Calculated properties

Within AFQMC on the volume (with the RPA's size correction), Mg₂SeS [P-4m2] is found to have an AFQMC atomic volume of 24.19 A^3/atom, an AFQMC volume correction of -0.1 % and a bulk modulus K calculated with AFQMC of 57 GPa.